{"compound": "rhombohedral BiSe2", "space_group": "No. 166", "method": "r2SCAN+D4", "energy barrier for interlayer sliding [meV Å⁻²]": 4.53, "sliding barrier ΔE_slide (larger value if there are two inequivalent gaps) [meV Å⁻²]": 4.53}